Simulation summary

Hf4ZrSSe9 in P3m1, No. 156 was studied in LDA, where its theoretical widest gap near the Fermi level equals 0.385 eV and its theoretical gap between filled and empty levels equals 0.385 eV.
Cs2Cu3HfF12 in R-3m, No. 166 was studied in HSE06 (remark: not the ground state; doubtful), where its theoretical widest gap near the Fermi level equals 4.246 eV.
Within LDA, Ga5Al2As7 in Imm2, No. 44 is found to have a theoretical widest gap near the Fermi level of 0.682 eV and a theoretical gap between filled and empty levels of 0.682 eV.
Neutral interstitial O (O_i) in MgCd3Te4 in I-42m, No. 121 (40-atom supercell) was studied in HSE06, where its theoretical widest gap near the Fermi level equals 1.981 eV and its theoretical gap between filled and empty levels equals 1.981 eV.